## silver rhodium selenide AgRhSe<sub>2</sub> (R-3m, rhombohedral)
r2SCAN with spin–orbit coupling results
remark: The undoped crystal's own electrons and holes change the coefficient by 10 μV/K or more up to 10¹⁸ per cm³ at 300 K, up to 10²⁰ at 600 K and up to 10²⁰ at 900 K, and the second set's often at heavier doping and lower temperature too. Those values, of which some even have their sign reversed, hang on the gap, and on giving electrons and holes the same relaxation time. r2SCAN usually makes a gap too narrow. HSE06 gives these bands a gap of 0.70 eV
undoped Seebeck coefficient at 300 K in the density-of-states scattering model: -584 μV/K
undoped Seebeck coefficient at 600 K in the density-of-states scattering model: -331 μV/K
undoped Seebeck coefficient at 900 K in the density-of-states scattering model: -247 μV/K

## ordered SnSe<sub>0.25</sub>S<sub>0.75</sub> (Pm, monoclinic)
r2SCAN with spin–orbit coupling results
remark: The undoped crystal's own electrons and holes change the coefficient by 10 μV/K or more up to 10¹⁸ per cm³ at 900 K, and the second set's often at heavier doping and lower temperature too. Those values hang on the gap, and on giving electrons and holes the same relaxation time. r2SCAN usually makes a gap too narrow. HSE06 gives these bands a gap of 0.99 eV
undoped Seebeck coefficient at 600 K in the density-of-states scattering model: -479 μV/K
undoped Seebeck coefficient at 900 K in the density-of-states scattering model: -262 μV/K

## calcium vanadium nitride Ca<sub>3</sub>VN<sub>3</sub> (Cmcm, orthorhombic)
HSE06 with spin–orbit coupling results
undoped Seebeck coefficient at 900 K in the density-of-states scattering model: -295 μV/K

## barium tin oxide BaSn<sub>2</sub>O<sub>3</sub> (C2/c, monoclinic)
HSE06 with spin–orbit coupling results
undoped Seebeck coefficient at 900 K in the density-of-states scattering model: 58 μV/K